Calculations on Cs2BaOs3O12 (R-3m) with DFT-r2SCAN yield an average QTAIM atomic volume of Cs of 32.5 Å3, an average QTAIM atomic volume of Ba of 23.6 Å3, an average QTAIM atomic volume of Os of 9.6 Å3 and an average QTAIM atomic volume of O of 13.8 Å3. With DFT-r2SCAN, we obtain for SrMg4Ge2 (P4_2/mnm) an average QTAIM atomic volume of Sr of 20.8 Å3, an average QTAIM atomic volume of Mg of 9.5 Å3 and an average QTAIM atomic volume of Ge of 48.0 Å3. Calculations on PoO(OH)2 (P2_12_12_1) with r²SCAN+rVV10 yield an average QTAIM atomic volume of Po of 16.6 Å3, an average QTAIM atomic volume of O of 14.6 Å3 and an average QTAIM atomic volume of H of 1.4 Å3. Calculations on Ca5Mg4Rh4 (I4/m) with DFT-r2SCAN yield an average QTAIM atomic volume of Ca of 15.5 Å3, an average QTAIM atomic volume of Mg of 8.5 Å3 and an average QTAIM atomic volume of Rh of 44.2 Å3. Calculations on UNp2O6 (Immm) with r²SCAN+U yield an average QTAIM atomic volume of U of 16.0 Å3, an average QTAIM atomic volume of Np of 15.6 Å3 and an average QTAIM atomic volume of O of 12.4 Å3. With DFT-r2SCAN, we obtain for Cu2NiGeS4 (C2) an average QTAIM atomic volume of Cu of 13.3 Å3, an average QTAIM atomic volume of Ni of 12.9 Å3, an average QTAIM atomic volume of Ge of 13.2 Å3 and an average QTAIM atomic volume of S of 22.7 Å3. With DFT-r2SCAN, we obtain for CsPbNpO6 (Imma) an average QTAIM atomic volume of Cs of 40.7 Å3, an average QTAIM atomic volume of Pb of 14.2 Å3, an average QTAIM atomic volume of Np of 13.2 Å3 and an average QTAIM atomic volume of O of 16.5 Å3. Calculations on CrHfN (P4/nmm) with DFT-r2SCAN yield an average QTAIM atomic volume of Cr of 14.0 Å3, an average QTAIM atomic volume of Hf of 11.4 Å3 and an average QTAIM atomic volume of N of 11.2 Å3. With DFT-r2SCAN, we obtain for Sr2In5Ga3 (P-4m2) an average QTAIM atomic volume of Sr of 21.6 Å3, an average QTAIM atomic volume of In of 28.9 Å3 and an average QTAIM atomic volume of Ga of 24.2 Å3. With DFT-r2SCAN, we obtain for La6AuZn (I4/mmm) an average QTAIM atomic volume of La of 33.0 Å3, an average QTAIM atomic volume of Au of 34.2 Å3 and an average QTAIM atomic volume of Zn of 28.4 Å3. With r²SCAN+rVV10, we obtain for C11H12O5 (Cc) an average QTAIM atomic volume of C of 8.4 Å3, an average QTAIM atomic volume of H of 6.1 Å3 and an average QTAIM atomic volume of O of 15.5 Å3. With DFT-r2SCAN, we obtain for LiNiU2S5 (Cmc2_1) an average QTAIM atomic volume of Li of 3.6 Å3, an average QTAIM atomic volume of Ni of 11.8 Å3, an average QTAIM atomic volume of U of 19.1 Å3 and an average QTAIM atomic volume of S of 23.4 Å3. Calculations on RbKV2O6 (C2/c) with DFT-r2SCAN yield an average QTAIM atomic volume of Rb of 25.1 Å3, an average QTAIM atomic volume of K of 20.6 Å3, an average QTAIM atomic volume of V of 7.9 Å3 and an average QTAIM atomic volume of O of 19.3 Å3. Calculations on MnPd9Ga2 (P4/mmm) with DFT-r2SCAN yield an average QTAIM atomic volume of Mn of 10.8 Å3, an average QTAIM atomic volume of Pd of 15.7 Å3 and an average QTAIM atomic volume of Ga of 11.9 Å3. With DFT-r2SCAN, we obtain for YZn3As3 (P6_3/mmc) an average QTAIM atomic volume of Y of 15.6 Å3, an average QTAIM atomic volume of Zn of 15.6 Å3 and an average QTAIM atomic volume of As of 28.9 Å3. Calculations on pyrochlore Nd2Pt2O7 with DFT-r2SCAN yield an average QTAIM atomic volume of Nd of 15.7 Å3, an average QTAIM atomic volume of Pt of 13.3 Å3 and an average QTAIM atomic volume of O of 12.0 Å3. With DFT-r2SCAN, we obtain for Ti4NbS8 (R-3m) an average QTAIM atomic volume of Ti of 9.1 Å3, an average QTAIM atomic volume of Nb of 12.7 Å3 and an average QTAIM atomic volume of S of 23.3 Å3. Calculations on La2CuAl3 (Fmmm) with DFT-r2SCAN yield an average QTAIM atomic volume of La of 24.2 Å3, an average QTAIM atomic volume of Cu of 23.9 Å3 and an average QTAIM atomic volume of Al of 24.3 Å3. Calculations on Y2Rh2Ir3B4 (Fmmm) with DFT-r2SCAN yield an average QTAIM atomic volume of Y of 14.4 Å3, an average QTAIM atomic volume of Rh of 16.8 Å3, an average QTAIM atomic volume of Ir of 18.1 Å3 and an average QTAIM atomic volume of B of 8.3 Å3. Calculations on Ca2Ag2US6 (C2/m) with r²SCAN+rVV10 yield an average QTAIM atomic volume of Ag of 19.9 Å3, an average QTAIM atomic volume of Ca of 13.3 Å3, an average QTAIM atomic volume of U of 17.2 Å3 and an average QTAIM atomic volume of S of 29.3 Å3. Calculations on PtAu2Zn3 (C2/c) with DFT-r2SCAN yield an average QTAIM atomic volume of Pt of 19.2 Å3, an average QTAIM atomic volume of Au of 19.2 Å3 and an average QTAIM atomic volume of Zn of 11.3 Å3. Calculations on V4SnC2Sb (P-6m2) with DFT-r2SCAN yield an average QTAIM atomic volume of V of 9.6 Å3, an average QTAIM atomic volume of Sn of 23.5 Å3, an average QTAIM atomic volume of C of 11.7 Å3 and an average QTAIM atomic volume of Sb of 23.3 Å3. With DFT-r2SCAN, we obtain for CdZn3Se4 (P-43m) an average QTAIM atomic volume of Cd of 21.4 Å3, an average QTAIM atomic volume of Zn of 15.0 Å3 and an average QTAIM atomic volume of Se of 31.8 Å3. With r²SCAN+rVV10, we obtain for Sr2BiInS5 (Cmc2_1) an average QTAIM atomic volume of Sr of 18.9 Å3, an average QTAIM atomic volume of Bi of 21.6 Å3, an average QTAIM atomic volume of In of 17.6 Å3 and an average QTAIM atomic volume of S of 29.5 Å3. With r²SCAN+rVV10, we obtain for La4SiSe2S (P2/m) an average QTAIM atomic volume of La of 23.4 Å3, an average QTAIM atomic volume of Si of 34.7 Å3, an average QTAIM atomic volume of Se of 33.5 Å3 and an average QTAIM atomic volume of S of 29.6 Å3. With DFT-r2SCAN, we obtain for La4ScZn5 (P4/mmm) an average QTAIM atomic volume of La of 25.5 Å3, an average QTAIM atomic volume of Sc of 13.4 Å3 and an average QTAIM atomic volume of Zn of 26.3 Å3. With DFT-r2SCAN, we obtain for ScMnRh2 (Fm-3m) an average QTAIM atomic volume of Sc of 9.5 Å3, an average QTAIM atomic volume of Mn of 11.7 Å3 and an average QTAIM atomic volume of Rh of 19.8 Å3. With DFT-r2SCAN, we obtain for FeIr2Pt (P2/m) an average QTAIM atomic volume of Fe of 9.7 Å3, an average QTAIM atomic volume of Ir of 15.4 Å3 and an average QTAIM atomic volume of Pt of 15.8 Å3. With r²SCAN+rVV10, we obtain for Na2Y3AgSe6 (C2/m) an average QTAIM atomic volume of Na of 9.2 Å3, an average QTAIM atomic volume of Ag of 20.8 Å3, an average QTAIM atomic volume of Y of 15.0 Å3 and an average QTAIM atomic volume of Se of 35.2 Å3. With r²SCAN+rVV10, we obtain for RbBa4P3O (I4/mcm) an average QTAIM atomic volume of Rb of 26.3 Å3, an average QTAIM atomic volume of Ba of 28.2 Å3, an average QTAIM atomic volume of P of 36.6 Å3 and an average QTAIM atomic volume of O of 17.9 Å3. Calculations on HoAuSn (P6_3mc) with DFT-r2SCAN yield an average QTAIM atomic volume of Ho of 17.1 Å3, an average QTAIM atomic volume of Au of 27.3 Å3 and an average QTAIM atomic volume of Sn of 25.2 Å3. With r²SCAN+rVV10, we obtain for Sr2GaSnSe5 (Cmc2_1) an average QTAIM atomic volume of Sr of 19.3 Å3, an average QTAIM atomic volume of Ga of 14.4 Å3, an average QTAIM atomic volume of Sn of 20.1 Å3 and an average QTAIM atomic volume of Se of 33.1 Å3.